Calculated properties

Calculations on AgEuPt₄ (space group No. 216) with r²SCAN (remark: not the ground state) yield a cell volume of 437.0 Å³ and a number of atoms in the cell of 24. Calculations on HfInZr₂ (space group No. 225) with PET-OMat-S (machine-learned potential) yield a cell volume (Z = 4) of 356.0 Å³ and a volume per atom of 22.25 Å³. With r²SCAN, we obtain for dicalcium uranate (space group No. 14) a volume of the unit cell (Z = 4) of 466.2 Å³. Calculations on zirconium(IV) silicate (space group No. 125) with r²SCAN yield a volume of the conventional unit cell (Z = 2) of 117.0 Å³ and a volume per atom of 9.748 Å³. With r²SCAN+U+rVV10, we obtain for Cl₆Fe₂Pb (space group No. 15) a cell volume V (Z = 4) of 947.2 Å³. With r²SCAN+rVV10, we obtain for CdCeH₇Sc (space group No. 129) a unit cell volume of 215.2 Å³ and a number of formula units Z of 2. With r²SCAN, we obtain for BeNb₂Si₃ (space group No. 38) a volume of the conventional unit cell of 170.3 Å³ and a number of atoms in the cell of 12. With HSE, we obtain for CuLi₅ (space group No. 38) a unit cell volume of 206.8 Å³ and a number of formula units Z of 2. Calculations on Cd₄KSb₃ (space group No. 123) with MACE-MPA-0 (machine-learned potential) yield a unit cell volume (8 atoms) of 254.9 Å³ and a volume per atom of 31.87 Å³. Calculations on Bi₂Hf₂N (space group No. 166) with vdW-DF-cx yield a volume of the unit cell (hexagonal axes) of 314.5 Å³ and a number of formula units Z of 3. Calculations on BInSb₂ (space group No. 156) with PET-MAD-S 1.6 (machine-learned potential) yield a cell volume (4 atoms) of 102.1 Å³. With r²SCAN, we obtain for IrKO₆PtSr (space group No. 11) a cell volume V (Z = 2) of 299.2 Å³ and a volume per atom of 14.96 Å³. With DFT-LDA, we obtain for BiO₆Pb₂Sc (space group No. 225) a volume of the unit cell of 541.3 Å³ and a number of atoms in the cell of 40. With r²SCAN, we obtain for ZnTaN2 (space group Immm) a unit cell volume (16 atoms) of 261.4 Å³. With r²SCAN, we obtain for InSnY₂ (space group No. 123) a unit cell volume of 105.8 Å³, a number of formula units Z of 1 and a volume per atom of 26.44 Å³. Calculations on bcc nickel with GGA-PBE yield a volume of the unit cell of 21.98 Å³, a number of atoms in the cell of 2 and a volume per atom of 10.99 Å³. Calculations on MgPbS₄Sn₂ (space group No. 65) with HSE yield a unit cell volume (Z = 2) of 370.7 Å³. With GGA-PBEsol, we obtain for TaNb2Al (space group P4/mmm) a cell volume (4 atoms) of 68.25 Å³. With GGA-PBEsol, we obtain for Cd₃MgS₂Te₂ (space group No. 25) a cell volume of 229.8 Å³, a number of formula units Z of 1 and a volume per atom of 28.72 Å³. Calculations on Cs2In3 (space group I4/mmm) with r²SCAN+rVV10 yield a volume of the conventional unit cell (Z = 4) of 787.6 Å³. Calculations on O₆Pd₂Ti (space group No. 162) with vdW-DF-cx yield a unit cell volume (Z = 1) of 93.18 Å³. Calculations on NiPtW₂ (space group No. 47) with MACE-MPA-0 (machine-learned potential) yield a unit cell volume of 58.09 Å³, a number of formula units Z of 1 and a volume per atom of 14.52 Å³. With GGA-PBEsol, we obtain for BaC₃Pd (space group No. 191) a unit cell volume of 159.2 Å³ and a number of atoms in the cell of 10. Calculations on foordite (tin niobate) with mBEEF yield a volume of the unit cell of 474.6 Å³ and a number of formula units Z of 4.